Compound	Space group	Functional	r2SCAN isobaric heat capacity at 300 K [J/(mol K)]
cubic Ir$_{7}$Al	Fm$\bar{3}$m	r2SCAN, quasi-harmonic to first order, at constant pressure, with the electrons' part, if any	196.8
La6FeSn2	Fm-3m	r2SCAN, quasi-harmonic to first order, at constant pressure, with the electrons' part, if any	229.5
rhombohedral Sc$_{3}$SbTe$_{2}$	R$\bar{3}$m	r2SCAN+rVV10, quasi-harmonic to first order, at constant pressure, with the electrons' part, if any	147.6
tetragonal CaScPd$_{2}$	P4/mmm	r2SCAN, quasi-harmonic to first order, at constant pressure, with the electrons' part, if any	100.0
hexagonal CaRh$_{6}$B$_{4}$	P6/mmm	r2SCAN, quasi-harmonic to first order, at constant pressure, with the electrons' part, if any	234
tetragonal HgBeS$_{2}$	I$\bar{4}$2d	r2SCAN, quasi-harmonic to first order, at constant pressure, with the electrons' part, if any	85.2
cubic YB$_{12}$	Fm$\bar{3}$m	r2SCAN, quasi-harmonic to first order, at constant pressure, with the electrons' part, if any	170
half-Heusler LiAlSi	-	r2SCAN, quasi-harmonic to first order, at constant pressure, with the electrons' part, if any	63.9